[DFT (r2SCAN)] YNi2Sn [Fm-3m], recoil-free γ-ray resonance absorption by tin-119: Sn isomer shift relative to CaSnO3 or SnO2 = 1.42 mm/s, nuclear quadrupole splitting of Sn = 0.00 mm/s
[DFT (r2SCAN)] SnTeO4 [Pnc2], recoil-free γ-ray resonance absorption by tin-119: Sn isomer shift relative to CaSnO3 or SnO2 = 0.20 mm/s, nuclear quadrupole splitting of Sn = 0.52 mm/s, EFG tensor eigenvalue V_zz for Sn = -5.84 ×10²¹ V/m², EFG asymmetry (Sn) = 0.72